| formula | symmetry | case | functional | remark | result |
|---|---|---|---|---|---|
| ZrS2 | No. 166 | tantalum at the zirconium position, in the growth that favours it most | r²SCAN+rVV10 with HSE06 band edges | further charges may be stable | defect formation energy at the valence band maximum (q = +1) -0.78 eV; defect formation energy at the valence band maximum (q = -1) 2.44 eV |
| Sc6BiS4 | No. 63 | - | DFT-r2SCAN | - | shear modulus μ 43.2 GPa; E-modulus 112 GPa; Poisson ratio (ν) 0.30; calculated density 4.65 g/cm^3; bulk modulus 91.0 GPa; Ranganathan–Ostoja-Starzewski anisotropy index 0.47 |
| BaCa3Pt | Pmn21 | - | r²SCAN+rVV10 | - | Ca–Pt nearest-neighbor distance 2.76 Å; Ba–Pt nearest-neighbor distance 3.01 Å |
| ScGeSe | No. 129 | - | DFT-r2SCAN | - | Eliashberg coupling constant λ 0.57; partial λ of the lowest three phonon branches relative to λ_tot 33 %; superconducting transition temperature 2.2 K; superconducting critical temperature T_c (anisotropic calculation) 2.8 K; McMillan superconducting critical temperature 2.4 K; critical temperature T_c estimated with the Allen–Dynes equation 2.4 K |
| Mo2NbSi6 | No. 21 | - | PET-MAD-S 1.6 (machine-learned potential) | - | volume per atom 14 Å3/atom |
| C5H8AgBrN2 | No. 15 | - | r²SCAN+rVV10 | - | linear pressure coefficient of E_g 25.8 meV/GPa; theoretical dE_g/d ln V -0.33 eV; theoretical direct-gap volume deformation potential a_V -0.33 eV; bulk modulus 13.0 GPa |
| NaAl2S3I | Cm | -1.5% biaxial strain in the (001) plane | DFT-PBEsol | - | total (electronic + ionic) dielectric constant 7 |
| C2/c LuNbO4(010) on Fd-3m Si(111) | - | - | r²SCAN+rVV10 | - | minimum atom–atom distance between film and substrate 1.70 Å |
| GaZn2CuTe4 | No. 121 | neutral zinc monovacancy | DFT-r2SCAN | - | change in total supercell magnetisation on introducing a vacancy 0.00 μB |
| YLaO3 | No. 11 | - | DFT (LDA) | - | volume per atom 14 Å3/atom |
| Ba2CaTeO6 | Fm-3m | holes | r²SCAN with spin–orbit coupling | - | peak relaxation-time-normalized power factor at 300 K 33 ×10¹⁰ W/(m K² s); peak relaxation-time-normalized power factor at 600 K 54 ×10¹⁰ W/(m K² s); peak relaxation-time-normalized power factor at 900 K 61 ×10¹⁰ W/(m K² s) |
| RuMnBi2O8 | No. 65 | - | r²SCAN+U | - | density of states at the Fermi level 0.16 per eV per atom |
| Sc2V2O7 | C2/m | - | r²SCAN+U | - | electron m* (∥ b) 1.8 m0; m_e* at 2° from the (100) plane normal 1.8 m0; conduction-band effective mass at 2° from the c axis 3.0 m0 |
| SnMgSeO6 | No. 149 | - | DFT-PBEsol | - | lowest ω_opt(Γ) (< 0 if imaginary) 115.9 cm^-1; mean electronic dielectric constant ε_∞ 3.955; directionally averaged long-wavelength refractive index 1.989; n_e − n_o -0.210 |
| LaMoNAs | P4/nmm | - | BEEF-vdW | - | electronic DOS in a window of about ±0.2 eV centered on the Fermi energy 0.646 states/eV per atom |
| melt-quenched amorphous C62Si38 (mass density 2.324 g cm⁻³) | - | - | r²SCAN+rVV10 | a learned potential made the glass; this method failed its lab check; its conductivities tend to be low | harmonic (Allen-Feldman) thermal conductivity at 600 K 1.24 W/(m·K) |
| TaWAs3(100) slab | No. 12 | 16.6 Å film | DFT-HSE06 | doubtful: it includes the strain energy of another functional's geometry | surface formation energy 0.7 J/m2 |
| ScAgBaS3 | No. 11 | conduction electrons | HSE06 with spin–orbit coupling | - | peak relaxation-time-normalized power factor at 300 K 4.6 ×10¹⁰ W/(m K² s); peak relaxation-time-normalized power factor at 600 K 12 ×10¹⁰ W/(m K² s); peak relaxation-time-normalized power factor at 900 K 18 ×10¹⁰ W/(m K² s) |
| B6P | No. 166 | - | r²SCAN+rVV10 | - | magnetization M 0.0 μ_B/atom |
| TlAg7(P2O7)4 | P1 | - | DFT-r2SCAN | the magnetic order is undecided | magnetization M 0.0 μ_B/atom |
| Zn4CuPt3 | No. 139 | - | DFT-r2SCAN | - | unscreened plasma energy of the conduction electrons 7.02 eV; smallest eigenvalue of the unscreened plasma frequency tensor 6.52 eV; lowest bulk plasmon energy 15.34 eV; plasmonic FOM (−Re ε/Im ε) at 633 nm 0.78; α_s (opaque sample) 31 %; luminous transmittance of a 10 nm thick film 35 % |
| RbAgAlF6 | C2 | - | DFT-r2SCAN | without LO-TO splitting | highest-frequency Γ mode without LO–TO splitting 618 cm^-1 |
| Pt2FeW | No. 47 | - | DFT-r2SCAN | - | magnetization M 0.0 μ_B/atom |
| Pt3MnO8(0001) slab | No. 166 | terminated by 4 O, with MnPt3 beneath, from the bulk band edges | r²SCAN+rVV10 | - | conduction band minimum below the vacuum level 5.9 eV |
| CuC10N2H8I2Cl2 | No. 2 | - | r²SCAN+rVV10 | - | average partial charge on nitrogen by Bader partitioning -1.31 e; average partial charge on hydrogen by Bader partitioning 0.11 e; average partial charge on copper by Bader partitioning 1.05 e; average partial charge on carbon by Bader partitioning 0.16 e; average partial charge on iodine by Bader partitioning 0.18 e; average partial charge on chlorine by Bader partitioning -0.64 e |
| PdRh5V3 | No. 193 | - | DFT-r2SCAN | - | EFG tensor eigenvalue V_zz for V 2.79 ×10²¹ V/m²; η_Q(V) 0.36; V quadrupolar coupling magnitude 3.51 MHz; highest-frequency V NQR line 0.742 MHz; EFG tensor eigenvalue V_zz for Pd -3.80 ×10²¹ V/m²; η_Q(Pd) 0.00 |
| SnAlF5 | No. 71 | - | DFT-r2SCAN | - | mean atoms-in-molecules (AIM) basin volume for Al 3.1 Å3; mean atoms-in-molecules (AIM) basin volume for Sn 20.1 Å3; mean atoms-in-molecules (AIM) basin volume for F 15.9 Å3 |
| Ru3V | No. 194 | - | DFT-r2SCAN | - | volume per atom 13 Å3/atom |
| AsSe2 | No. 12 | valence-band holes | HSE06 with spin–orbit coupling | - | Seebeck coefficient α for a doping density of 1e+18/cm³ at 300 K 576 μV K⁻¹; Seebeck coefficient α for a doping density of 1e+19/cm³ at 300 K 379 μV K⁻¹; Seebeck coefficient α for a doping density of 1e+20/cm³ at 300 K 190 μV K⁻¹; Seebeck coefficient α for a doping density of 1e+21/cm³ at 300 K 55 μV K⁻¹ |
| SnIn3S6 | No. 11 | - | r²SCAN+rVV10 | - | mean atoms-in-molecules (AIM) basin volume for In 15.4 Å3; mean atoms-in-molecules (AIM) basin volume for Sn 18.0 Å3; mean atoms-in-molecules (AIM) basin volume for S 25.3 Å3 |
| Al2SSe2 | No. 9 | -2% biaxial strain in the (010) plane | DFT-r2SCAN | - | lowest ω_opt(Γ) (< 0 if imaginary) 75.78 cm^-1; mean electronic dielectric constant ε_∞ 5.088; directionally averaged long-wavelength refractive index 2.256 |
| CuBa2O3(101) slab | No. 71 | Ba-terminated, with O beneath, from the bulk band edges | DFT-r2SCAN | The ionisation energy lies outside the usual range, so it may be wrong | surface ionization energy 1.6 eV |